- AgAl3As2Se2 (P-4m2): r²SCAN with HSE06 band edges p-type doping limit above the VBM 0.35 eV, n-type doping limit below the CBM 0.97 eV
- cotunnite HfO2 (Pnma): r²SCAN with HSE06 band edges p-type doping limit above the VBM 1.22 eV, n-type doping limit below the CBM -0.32 eV